Simulation summary

| Formula | Symmetry | Theory | Remark | Result |
|---|---|---|---|---|
| B2 AuMg | - | LDA | - | volume of the conventional unit cell 33.44 Å³; number of formula units Z 1 |
| tetragonal SRO | I4/mcm, no. 140 | MACE-MPA-0 (machine-learned potential) | - | volume of the conventional unit cell 251.0 Å³; number of atoms in the cell 20 |
| magnesium boron nitride | P4/mmm, no. 123 | r²SCAN | - | volume of the conventional unit cell (7 atoms) 74.63 Å³ |
| infinite-layer CoCaO<sub>2</sub> | P4/mmm, no. 123 | rigid-ion Morse (force field) | doubtful: it relaxed to a cell whose proportions differ from the given one's by over 8% | volume of the conventional unit cell (4 atoms) 48.78 Å³ |
| WNbTa<sub>2</sub>C<sub>3</sub> | R3m, no. 160 | r²SCAN | - | volume of the conventional unit cell (hexagonal axes) 252.6 Å³; number of formula units Z 3; volume per atom 12.03 Å³ |
| CuLaCa<sub>2</sub>Se<sub>4</sub> | Cmmm, no. 65 | r²SCAN | - | volume of the conventional unit cell (16 atoms) 405.6 Å³ |
| BaSn3S4 | Cmmm | TPSS | - | volume of the conventional unit cell 430.6 Å³; number of atoms in the cell 16 |
| lithium hexafluorotantalate | Fm-3m, no. 225 | r²SCAN | - | volume of the conventional unit cell (Z = 4) 478.7 Å³ |